DFT results

With r2SCAN+D3(BJ)-ATM, we obtain for S₃SiZn [R3̄] a volume of the unit cell (hexagonal axes, Z = 6) of 537.0 Å³ and a volume per atom of 17.90 Å³. With HSE06, we obtain for Mo₄Ti₃ [I4/mmm] a unit cell volume (14 atoms) of 221.9 Å³. Calculations on Ta4TiVN6 [P-6] with LDA yield a unit-cell volume (Z = 1) of 126.3 Å³. Calculations on Au₂La₃ [P4/mbm] with r2SCAN+SOC yield a cell volume V of 291.0 Å³ and a number of atoms in the cell of 10. Calculations on witherite (barium carbonate) [Pnma] with PET-OMat-S (machine-learned potential) yield a unit-cell volume of 320.0 Å³ and a number of atoms in the cell of 20. Calculations on CaK₂STe₂Zn [Cm] with r2SCAN yield a unit cell volume of 469.6 Å³ and a number of formula units Z of 2. Calculations on AlAsIn₂P₂ [Imm2] with PBE yield a unit-cell volume (12 atoms) of 303.1 Å³ and a volume per atom of 25.26 Å³. With PBE, we obtain for fcc palladium a cell volume of 61.25 Å³ and a number of atoms in the cell of 4.